[r2SCAN meta-GGA] ordered Mg1.5Zn0.5In in P4/mmm, #123: reflectance dip wavelength = 740 nm, dip reflectance = 71 %
[r2SCAN meta-GGA] TiVTc2 in Fm-3m, #225: reflectance dip wavelength = 530 nm, dip reflectance = 55 %